DFT results

At the r2SCAN+rVV10 level, CuSiO2F2 (Cmcm) shows a net magnetic moment of 0.00 μB per formula unit.
According to r2SCAN+rVV10, OsGd4Br4 (C2/c) has a total magnetic moment per formula unit of 0.00 μB.
At the AM05 level, FeReMn2B4 (Pm) (remark: another spin order may be lower) shows a total magnetic moment of 5.88 μB per formula unit.
At the LDA level, VTi2S4Se2 (P3m1) (remark: another spin order may be lower) shows a net moment of 0.69 μB/formula unit.
At the r2SCANh level, LuSF (P4/nmm) shows a total magnetic moment of 0.00 μB per formula unit.
According to r2SCAN, FeVTi2 (P4/mmm) has a total magnetic moment of 0.00 μB per formula unit.
According to r2SCAN, SrCsI3 (Cmcm) has a total spin moment per formula unit of 0.00 μB.
According to HISS, Ni2Pt3Co2 (I4mm) (remark: another spin order may be lower) has a net moment m per formula unit of 6.9 μB.
At the PBEsol level, Pt4GeV (P-6m2) (remark: another spin order may be lower) shows a total magnetic moment of 1.32 μB per formula unit.
According to r2SCAN+rVV10, D022 TiAl3 (I4/mmm) has a total spin moment of 0.00 μB per formula unit.
At the PBEsol level, LiCrSe2 (R3m) (remark: another spin order may be lower) shows a total magnetic moment of 3.0 μB per formula unit.
At the r2SCAN level, TaLaN3 (Cm) shows a magnetic moment of 0.00 μB/formula unit.
At the r2SCAN level, Ag3CaBa (Cmcm) shows a net magnetic moment of 0.00 μB per formula unit.
At the PBE level, RuZrSr2O6 (I4/m) (remark: another spin order may be lower) shows a net moment per formula unit of 2.0 μB.
According to r2SCAN+rVV10, AuNaTe (P6_3/mmc) has a net moment m per formula unit of 0.00 μB.
According to r2SCAN+U, MnNiAc2O6 (I4/m) has a total magnetic moment of 5.0 μB/formula unit.